compound  symmetry  theory  result
BaCaAg4In2  R-3m  DFT-r2SCAN  unit cell volume (hexagonal axes) 625.0 Å³; number of formula units Z 3
orthorhombic BaV2O6·H2O  P212121  DFT-PBE  unit cell volume (48 atoms) 695.5 Å³
cubic KCaCoH6  F-43m  PET-OMat-S+D3(BJ) (machine-learned potential)  unit cell volume (36 atoms) 379.3 Å³
rhombohedral Pt2Au3  R-3m  DFT-r2SCAN  unit cell volume (hexagonal axes, 15 atoms) 248.2 Å³
LiCuIn2Se4  I-4  DFT-r2SCAN  unit cell volume (Z = 2) 405.4 Å³; volume per atom 25.34 Å³
monoclinic TiV2Nb2Cr2  C2/m  DFT-HSE06  unit cell volume (14 atoms) 201.9 Å³
hexagonal WMoNi6  P-6m2  RPBE  unit cell volume (8 atoms) 97.87 Å³; volume per atom 12.23 Å³
monoclinic Ca2AgGaN  P21/m  DFT-r2SCAN  unit cell volume 197.0 Å³; number of formula units Z 2
tetragonal TaNbWMo  P4mm  DFT-PBEsol  unit cell volume 65.65 Å³; number of formula units Z 1
MnFeP2  Pmc21  DFT-PBEsol  unit cell volume 88.19 Å³; number of atoms in the cell 8; volume per atom 11.02 Å³
tetragonal YCuOS  P4/nmm  DFT-r2SCAN  unit cell volume 121.1 Å³; number of formula units Z 2; volume per atom 15.14 Å³
monoclinic K2SiO3 (potassium metasilicate)  P21/c  vdW-DF-cx  unit cell volume 1205 Å³; number of formula units Z 12; volume per atom 16.73 Å³
RuNiSi2  P4/mmm  DFT-PBEsol  unit cell volume 46.61 Å³; number of formula units Z 1; volume per atom 11.65 Å³
tetragonal SrZn2AlGe  I4mm  DFT-r2SCAN  unit cell volume (Z = 2) 203.6 Å³
orthorhombic SnGeSi  Imm2  PET-OMAD-S (machine-learned potential)  unit cell volume (Z = 4) 303.7 Å³
tetragonal MnGaGe  P4/nmm  SOGGA  unit cell volume (Z = 2) 85.56 Å³
trigonal AgSnGaF6  P3  r2SCAN+rVV10  unit cell volume (Z = 1) 116.7 Å³; volume per atom 12.96 Å³
AgTiF6  I4/mmm  DFT-r2SCAN  unit cell volume (16 atoms) 271.4 Å³
monoclinic BiTaO4 (bismuth tantalate)  Cm  r2SCAN+D3(BJ)-ATM  unit cell volume 181.8 Å³; number of atoms in the cell 12
hexagonal LaHTe  P63/mmc  HSEsol  unit cell volume (6 atoms) 132.2 Å³
CaTiPt2Al  I-4m2  HISS  unit cell volume 191.4 Å³; number of atoms in the cell 10; volume per atom 19.14 Å³
orthorhombic Co5Si  Amm2  MACE-MPA-0 (machine-learned potential)  unit cell volume (12 atoms) 128.6 Å³
InGaV2O8  P-1  DFT-r2SCAN  unit cell volume (24 atoms) 250.9 Å³
TlNi2GeO3(AsO4)  R-3  r2SCAN+U+rVV10  unit cell volume (hexagonal axes) 923.8 Å³; number of formula units Z 6